Simulation summary

Formula	Space group	Theory	Isochoric heat capacity (50 K) [J/(mol K)]	Isochoric heat capacity (100 K) [J/(mol K)]	Isochoric heat capacity (200 K) [J/(mol K)]	Isochoric heat capacity (298 K) [J/(mol K)]	Isochoric heat capacity (600 K) [J/(mol K)]	Isochoric heat capacity (1000 K) [J/(mol K)]
D022 tantalum trialuminide (TaAl3)	No. 139	DFT-r2SCAN	11.2	40.0	74.8	87.2	96.4	98.4
Ba3Ir2H12	P-3m1	DFT-r2SCAN	78	114	158	202	301	362